As3CsMgMn3 (space group Pma2)
functional: a study of an altermagnet's splitting in HSE06 (with r²SCAN+rVV10's k-mesh correction)
mean altermagnetic splitting in HSE06: 0.050 eV

CuFeS2 (space group Pna21)
functional: a study of an altermagnet's splitting in HSE06 (with r²SCAN's k-mesh correction)
mean altermagnetic splitting in HSE06: 0.011 eV

CuNiO5S (space group C2/c)
functional: a study of an altermagnet's splitting in HSE06 (with r²SCAN+U's k-mesh correction)
mean altermagnetic splitting in HSE06: 0.109 eV

CrCsF3 (space group Cc)
functional: a study of an altermagnet's splitting in HSE06 (with r²SCAN+rVV10's k-mesh correction)
remark: from a coarse k-mesh
mean altermagnetic splitting in HSE06: 0.039 eV

Mn2O4Ti (space group Fddd)
functional: a study of an altermagnet's splitting in HSE06 (with r²SCAN+U's k-mesh correction)
remark: from a coarse k-mesh
mean altermagnetic splitting in HSE06: 0.156 eV

F6MnTc (space group P2/c)
functional: a study of an altermagnet's splitting in HSE06 (with r²SCAN's k-mesh correction)
mean altermagnetic splitting in HSE06: 0.011 eV

F5Fe2LiO (space group I41md)
functional: a test of r²SCAN+U's magnetic order (no splitting calculated)
mean altermagnetic splitting in HSE06: 0.000 eV

F2FeGaO2 (space group I41md)
functional: a study of an altermagnet's splitting in HSE06 (with r²SCAN+U's k-mesh correction)
mean altermagnetic splitting in HSE06: 0.117 eV

Ca2CoAlO5 (space group P1)
functional: a test of r²SCAN+U's magnetic order (no splitting calculated)
mean altermagnetic splitting in HSE06: 0.000 eV

calcite-type CNiO3
functional: a study of an altermagnet's splitting in HSE06 (with r²SCAN+U's k-mesh correction)
mean altermagnetic splitting in HSE06: 0.068 eV

Mn4OSe3 (space group I-42m)
functional: HSE06
mean altermagnetic splitting in HSE06: 0.042 eV

F3ORu (space group Cc)
functional: a study of an altermagnet's splitting in HSE06 (with r²SCAN's k-mesh correction)
remark: from a coarse k-mesh
mean altermagnetic splitting in HSE06: 0.074 eV

double perovskite FeLa2MnO6 (space group P21/c)
functional: a study of an altermagnet's splitting in HSE06 (with r²SCAN+U's k-mesh correction)
mean altermagnetic splitting in HSE06: 0.062 eV

AgCsF6Fe (space group C2/c)
functional: a study of an altermagnet's splitting in HSE06 (with r²SCAN's k-mesh correction)
remark: from a coarse k-mesh
mean altermagnetic splitting in HSE06: 0.049 eV